{"formula": "Rh(100)/GdTaO4(001) interface", "xc": "r2SCAN+rVV10 with HSE06 band edges", "remark": "this method failed a lab check: a barrier's change between two metals on one substrate; 4f levels left out", "electron injection barrier [eV]": 1.75, "hole injection barrier [eV]": 3.85}
{"formula": "Hf(0001)/4H SiC(0001)A interface, lattice match 2", "xc": "r2SCAN+rVV10 with HSE06 band edges", "remark": "this method failed a lab check: a barrier's change between two metals on one substrate", "electron injection barrier [eV]": 1.09, "hole injection barrier [eV]": 2.06}
{"formula": "NbAs(001)/RuSi(100) interface", "xc": "r2SCAN+rVV10 with HSE06 band edges", "remark": "this method failed a lab check: a barrier's change between two metals on one substrate", "electron injection barrier [eV]": 0.429}
{"formula": "Cr3C(010)/La2Si2O7(001) interface", "xc": "r2SCAN+rVV10 with HSE06 band edges", "remark": "this method failed a lab check: a barrier's change between two metals on one substrate", "electron injection barrier [eV]": 2.62, "hole injection barrier [eV]": 4.33}
{"formula": "Yb on BeTe(110)", "xc": "r2SCAN with HSE06 band edges", "remark": "this method failed a lab check: a barrier's change between two contacts on one III–V crystal; this method failed a lab check: a barrier's change between two nitrides or other such compounds on Si or Ge", "electron injection barrier [eV]": 0.917, "hole injection barrier [eV]": 1.49}
{"formula": "Si(110) contacted by RhSi, with segregated Mo", "xc": "r2SCAN with HSE06 band edges", "remark": "this method failed its lab check", "electron injection barrier [eV]": 0.56, "hole injection barrier [eV]": 0.56}
{"formula": "SrO-terminated cubic perovskite-structured SrTiO3(001) covered by Mo(110)", "xc": "r2SCAN+rVV10 with HSE06 band edges", "electron injection barrier [eV]": 0.13}
{"formula": "single-layer MoS2 on a W(100) electrode", "xc": "r2SCAN+rVV10 with HSE06 band edges", "remark": "the sheet didn't stay whole; this method failed a lab check: a barrier's change between two contacts, against spectra", "electron injection barrier [eV]": 0.781, "hole injection barrier [eV]": 1.296}